DFT results

PET-OMAD-S (machine-learned potential) predicts that Ta2NbVSi4 (Pmmm) has a volume of the unit cell of 118.2 Å³ and a number of atoms in the cell of 8.

GGA-PBEsol predicts that HfTa4Sb4 (I4/m) has a volume of the unit cell (18 atoms) of 376.3 Å³.

SevenNet-l3i5 (machine-learned potential) predicts that CsRb2InBr3Cl (Pm) has a volume of the unit cell (Z = 1) of 338.5 Å³ and a volume per atom of 42.31 Å³.

SevenNet-0 (machine-learned potential) predicts that Ru2PAs (Pmn21) has a volume of the unit cell of 117.0 Å³ and a number of formula units Z of 2.